Simulation summary

crystal, symmetry, system, method, remark, result, lab value
tetragonal Y₂AsSe, P4/mmm, -, r2SCAN, -, ε2^inter(3 eV) 5.8; ε2^inter(5 eV) 8.0, -
orthorhombic SrAu₂SnS₄(010), I222, "terminated by AuS₂ over SrSn, from the bulk band edges", r2SCAN+rVV10, -, surface ionization potential (IP) 5.3 eV, -
tetragonal Ba₃V₂O₇, I4/mmm, alternating spin-up and spin-down (100) planes, r2SCAN, -, cell volume per atom 14 Å^3/atom, -
"Sc5Si3 on Si(001), with segregated Ba", -, -, r2SCAN, -, γ_int 0.83 J/m2, -
tetragonal LaNiCuSi₂(100), P4/nmm, slab thickness = 4.1 Å, PBEsol, -, surface energy σ 1.5 J/m2, -
orthorhombic Zn₂PdO₄, Imma, -, HSE06 + SOC, -, "σaa/τ at zero doping and T = 900 K 0.00079 ×10¹⁸ per Ω m s; intrinsic b-axis conductivity per unit relaxation time (σb/τ) at T = 900 K 0.00043 ×10¹⁸ per Ω m s; σc/τ (undoped, 900 K) 0.00046 ×10¹⁸ per Ω m s", -
orthorhombic LiCaN, Pnma, -, "strained cells' levels (r2SCAN, without spin-orbit coupling)", -, hole deformation potential 3.2 eV, -
trigonal Sr₃MgV₂O₉, P3̄m1, -, r2SCAN, -, bulk modulus B 151 GPa, -
rhombohedral K₃MnCrO₈, R3m, -, r2SCAN, signs depend on the cell's orientation, second-order non-linear optical coefficient d33 82.1 pm/V; second-order non-linear optical coefficient d31 -10.8 pm/V; second-order non-linear optical coefficient d22 -0.97 pm/V, -
monoclinic Sc₃Np(BO₃)₄, C2, -, HSE06, -, "calculated smallest direct band-gap energy Eg,dir 3.94 eV", -
Cd2ZnAs2, I41/acd, -, r2SCAN+rVV10, -, cell volume per atom 24 Å^3/atom, -
A15 Mo3Pt, Pm-3n, -, HSE06, -, DOS near EF (about ±0.2 eV) 0.667 states/eV per atom, -
Ca2CrO3Cl, P4/nmm, -, r2SCAN+rVV10, -, ΔEf -2.9 eV per atom, -
triclinic C₈H₉NO₄S, P1̄, -, r2SCAN+rVV10, -, elastic stiffness C45 0.3 GPa; elastic stiffness C46 -4.5 GPa; elastic stiffness C56 2.2 GPa, -
monoclinic lithium orthoantimonate (Li₃SbO₄), P2/c, native Sb interstitial (Sbᵢ), HSE06, -, (5+/3+) transition level above the valence band 2.11 eV; (5+/3+) transition level below the conduction band 3.04 eV, -
rhombohedral Cs₂LaU₃O₁₂, R3̄m, -, r2SCAN, -, ΔEf -3.1 eV per atom, -
Zr3Re5Os, R-3, (02-21) surface, r2SCAN, -, surface energy σ 3.1 J/m2, -
monoclinic FeInCr₂O₈, C2/m, -, r2SCAN+U, -, magnetic moment per atom 0.2 Bohr magnetons per atom, -
monoclinic LiLa₂NbO₆, P2₁/c, +1% [001] uniaxial strain, r2SCAN, doubtful: two programs disagree under PBEsol, hole effective mass (harmonic mean over directions) 2.671 m_0, -
monoclinic RbBeI₃, C2/m, -, r2SCAN+rVV10, -, mean onsite force constant of the rubidium atoms 16 N/m; mean onsite force constant of the beryllium atoms 92 N/m; mean onsite force constant of the iodine atoms 59 N/m, -
bilayer with BN on top of ZrNCl, -, -, r2SCAN+rVV10, -, interlayer binding energy per unit area 14.6 meV/Å^2; van der Waals gap 3.39 Å; interface dipole -0.0282 eV, -
perovskite rubidium trifluoromanganate, Pm3̄m, -, r2SCAN+U, -, E_above_hull 0.0 meV atom⁻¹; crystal density 4.29 g/cc, density = 4.32 g/cm³ (perovskite)
rutile iridium(IV) oxide(110), -, -, r2SCAN, -, workfunction 6.0 eV, -
trigonal ordered Mg₀.₅Hg₀.₅S, P3m1, -, r2SCAN, -, mean LO phonon frequency ωLO 30 meV, -